Compound & Theory & Log10 of the solubility per cm³ & Supersaturation [eV] \\
\hline
Ti-doped (10^20.52 cm⁻³) MoTe2 alloyed with 20% MoSe2 and grown at 800 °C with an anion share of 0.8 & VASP (PBEsol with hybrid band edges) & 19.26 & 0.580 \\
GaAs, doped with 10^16.6 cm⁻³ Mg, grown at 700 °C with anion share 0.5 & HSE (33% exact exchange) defect and phase energies with PBEsol corrections in mass action & 18.42 & -0.695 \\